compound	space group	functional	result
Os2SbAsTe2	P21, monoclinic	r2SCAN meta-GGA	volume of the unit cell (Z = 2) 256.9 Å³; volume per atom 21.41 Å³
Zr3Pt4Sb4	I-42m, tetragonal	DFT (PBEsol)	unit cell volume (Z = 2) 500.6 Å³
g-carbon nitride	P-6m2, hexagonal	r2SCAN+rVV10	unit cell volume 121.4 Å³; number of atoms in the cell 14; volume per atom 8.670 Å³
Ag3In3GaSb	Pm, monoclinic	PET-MAD-S 1.6 (machine-learned potential)	cell volume (Z = 1) 182.0 Å³; volume per atom 22.75 Å³